{"compound": "Ga2BiSbS4", "space_group": "P2/m", "method": "PET-OMat-S (machine-learned potential)", "mixing energy relative to GaBiS2 and GaSbS2 in the R-3m structure [meV atom⁻¹]": 2.013}